Simulation summary

At the HSE level, Al23Ta4 (#194) (cell parameters taken from V4Al23) shows a calculated energy gap of 0.00 eV.